First-principles data

We ran HSE on ZrBa4O6 (R-3c, #167) and found that its calculated direct band gap is 4.58 eV and its calculated band gap with SOC is 4.58 eV.

When Ir4NiCa15O24 (P2, #3) is calculated with r2SCAN+U, the G is 46.1 GPa, the Young's modulus is 123 GPa, the Poisson ratio is 0.33, the density ρ is 5.45 g/cm3, the bulk modulus −V(∂P/∂V) is 119 GPa and the universal elastic anisotropy index is 1.7.

When C8H8OSe2 (P-1, #2) is calculated with HSE06+D3, the calculated band gap is 2.57 eV.

When ordered Sr0.5Ca0.5YAu2Zn2 (C2/m, #12) is calculated with SG4, the electronic density of states near the Fermi level (within about 0.4 eV) is 0.624 states/eV per atom.

When IrHf3Sr4O12 (P-1, #2) is calculated with r²SCAN, the volume dependence of the magnetic moment, ∂ln m/∂ln V is 0.10 and the bulk modulus −V(∂P/∂V) is 172 GPa.

When the (201) surface plane of bismuthinite (bismuth sulfide) (outermost layer S, subsurface 2 Bi) is calculated with r2SCAN+rVV10, the surface formation energy is 0.41 J/m2.

We ran r²SCAN on VMo2Al (Ama2) and found that its real dielectric function ε_1(633 nm) is 5.2 and its imaginary part of the dielectric function at 633 nm is 30.

When CoMgK2H6 (P-3m1, #164) (under 7.5 GPa pressure) is calculated with PBEsol+DMFT, the highest long-lived on-site d-electron moment in the paramagnetic (PM) phase is 0.322 Bohr magnetons, the maximum instantaneous local moment of a d shell is 1.232 Bohr magnetons and the effective mass enhancement is 1.393.

When sulvanite NbCu3Te4 (P-43m, #215) is calculated with r2SCAN+rVV10 (remark: without LO-TO splitting), the highest optical phonon frequency at Γ is 264 cm-1.

When a random solid solution of Al0.246In0.754P (F-43m, #216) is calculated with HSE, the X-point conduction-band edge relative to the top of the valence band is 2.34 eV.

We ran HSE on HfYB4 (P6/mmm, #191) and found that its lowest zone-centre optic mode frequency (negative when imaginary) is 174.1 cm-1.

We ran r²SCAN on Zn5Ga6O14 (P-1) and found that its V/N is 10.2 Å^3/atom.